DFT-r2SCAN run on Sr2Ni4InAs3 (P-4m2, No. 115) finished: plasma energy ħω_p = 4.14 eV, RMS Fermi velocity = 4.16 ×10⁵ m/s, resistivity–mean free path product (ρλ) = 12.5 ×10⁻¹⁶ Ω m², smallest principal plasma frequency = 3.40 eV, ωp,max = 4.46 eV, best-axis ρλ = 10.8 ×10⁻¹⁶ Ω m²
r²SCAN+U run on weberite-type Ba2U2O7 finished: one-dimensional rms displacement of Ba atoms at 298 K = 0.105 Å, one-dimensional rms displacement of U atoms at 298 K = 0.062 Å, one-dimensional rms displacement of O atoms at 298 K = 0.103 Å